Computed values

Within DFT-HSE06, cerium replacing hafnium (Ce(Hf)) in non-crystalline Hf33.33O66.67 (at.%) (remark: this method missed its lab check; a learned potential made the glass; only 2 of 6 sites gave a value) is found to have a trap level σ over sites (vertical transition +1 → 0, energies from E_v) of 0.20 eV.
Within DFT-HSE06, manganese replacing silicon (Mn(Si)) in non-crystalline Si40N40O20 (at.%) (remark: this method missed its lab check in oxides; a learned potential made the glass) is found to have a trap level σ over sites (vertical transition +1 → 0, energies from E_v) of 0.22 eV, a trap level σ over sites (vertical transition 0 → -1, energies from E_v) of 0.44 eV, a trap level σ over sites (vertical transition -1 → 0, energies from E_v) of 0.38 eV, a trap level σ over sites (vertical transition -1 → -2, energies from E_v) of 0.52 eV and a trap level σ over sites (vertical transition -2 → -1, energies from E_v) of 0.32 eV.